DFT results

Task: estimate the r²SCAN result for Ca2YPt7P3 in I-4m2, No. 119.
Answer: nearest neighbours (Pt–P) 2.29 Å, nearest neighbours (Y–Pt) 2.89 Å and nearest neighbours (Ca–P) 3.02 Å

Q: What does r2SCAN+U give for NiAlAtO6 in P42nm, No. 102?
A: The hole mass (in the ab plane) is 13 m_e and the hole mass (along c) is 7.6 m_e.

Task: estimate the r²SCAN result for CaBO2(OH) in P21, No. 4.
Answer: r2SCAN gap without the coupling 5.23 eV

Q: What does r²SCAN give for ThGa in Pnma, No. 62?
A: The absorption of a small sphere in water (400 to 700 nm) is 13 μm²/μm³ and the absorption of a small sphere in water (700 to 1350 nm) is 4.0 μm²/μm³.

Q: What does r2SCAN+rVV10 give for the (110) surface of Cd7ZnTe8 in F-43m (ending in Cd3ZnTe4 over Te, from the bulk band edges)?
A: The surface electron affinity is 4.33 eV.

Task: estimate the HSE result for TmNiO3 in Pnma (remark: 4f moments left out).
Answer: sizes of the largest moments within atomic spheres (Ni) 1.02 μB

Q: What does GAM give for CrCuSe4 in P2/m?
A: The volume is 23.6 Å³ per atom.

Q: What does r²SCAN give for PbBiO(PO4) in P-1?
A: The formation energy is -1.93 eV per atom.

Q: What does r2SCAN+SOC give for SrCoSi2 in R-3m, No. 166?
A: The magnetic anisotropy constant is -0.32 MJ/m³ and the spin magnetisation is 0.14 T.

Task: estimate the HSE12 result for the (001) surface of potassium hexabromoosmate in C2/m, No. 12 (5.9 Å slab).
Answer: calculated band gap 1.97 eV

Q: What does r2SCAN+rVV10 give for HfTi2SnS8 in P3m1, No. 156?
A: The lattice constant a is 3.539 Å, the lattice constant c is 23.60 Å, the density is 4.213 g/cm³ and the mean distance to the nearest neighbour is 2.490 Å.

Task: estimate the r2SCAN+rVV10 result for C2H8AuClN4S2 in C2/c.
Answer: mean Bader charge (Au) 0.11 e, mean Bader charge (C) 1.07 e, mean Bader charge (N) -1.30 e, mean Bader charge (H) 0.48 e, mean Bader charge (S) -0.03 e and mean Bader charge (Cl) -0.79 e

Task: estimate the HSE result for KTlGe2Te3 in P213.
Answer: calculated least direct gap 1.75 eV and calculated band gap with spin-orbit coupling 1.42 eV

Q: What does r²SCAN give for NbZn15 in P-6m2, No. 187?
A: The colour CIELAB (L*) is 86, the colour CIELAB (a*) is 0.00, the colour CIELAB (b*) is -3 and the colour CIELAB (C*) is 3.

Task: estimate the r2SCAN+rVV10 result for Cu5InTe4 in P3m1, No. 156.
Answer: density 6.72 g/cm³, energy above competing phases 50 meV/atom, cohesive energy 3.45 eV/atom and states at Fermi level 0.18 per eV per atom

Task: estimate the r2SCAN shifted to the HSE06 gap result for LiYBe2H8 in P-3m1, No. 164.
Answer: refractive index at long wavelengths 1.90, electronic permittivity 3.62, refractive index at 589 nm 1.96, birefringence at long wavelengths 0.075, birefringence at 589 nm 0.101 and Abbe number 20

Task: estimate the GGA-PBEsol result for the (110) surface of HfNbMn2 in Fm-3m, No. 225 (4.3 Å slab).
Answer: surface energy 2.36 J/m²

Task: estimate the r²SCAN result for YNbNi2Sn2 in Pmn21, No. 31.
Answer: field gradient Vzz (Y) -1.98 ×10²¹ V/m², field gradient's asymmetry (Y) 0.99, field gradient Vzz (Nb) -2.51 ×10²¹ V/m², field gradient's asymmetry (Nb) 0.91, quadrupole coupling size (Nb) 19.4 MHz and highest NQR line (Nb) 3.00 MHz

Task: estimate the r2SCAN+rVV10 result for KPm2AgS4 in Cmcm, No. 63.
Answer: electron density of states mass 1.4 m_e, effective density of conduction states at 300 K 4.3e+19 per cm³, distance to the next conduction band 0.00 eV, hole mass 0.83 m_e, hole density of states mass 1.1 m_e and effective density of valence states at 300 K 3e+19 per cm³

Q: What does r2SCAN+SOC give for Cs2LaAcO4 in P2/m?
A: The valence spin splitting is 0.00 meV, the valence spin splitting coefficient α is 0.00 eV Å, the conduction spin splitting is 0.00 meV and the conduction spin splitting coefficient α is 0.00 eV Å.

Q: What does r²SCAN give for Pd2AuSn2 in P-3m1, No. 164?
A: The calculated band gap is 0.00 eV.

Task: estimate the r²SCAN result for Pd3Ge in Pm-3m, No. 221.
Answer: absorption of a small sphere in water (400 to 700 nm) 9.6 μm²/μm³ and absorption of a small sphere in water (700 to 1350 nm) 2.1 μm²/μm³

Task: estimate the r²SCAN result for CdRh2S4 in Fd-3m, No. 227.
Answer: field gradient Vzz (Cd) 0.00 ×10²¹ V/m², field gradient Vzz (Rh) -3.60 ×10²¹ V/m², field gradient's asymmetry (Rh) 0.00, field gradient Vzz (S) 0.27 ×10²¹ V/m², field gradient's asymmetry (S) 0.00 and quadrupole coupling size (S) 0.455 MHz

Task: estimate the HSE result for TcTe2O6 in I4cm.
Answer: volume 15.0 Å³ per atom